Simulation summary

| compound | space group | theory | unit cell volume (Z = 4) [Å³] |
|---|---|---|---|
| barium lanthanum tantalum oxide Ba2LaTaO6 | Fm-3m, cubic | GGA-PBEsol | 649.6 |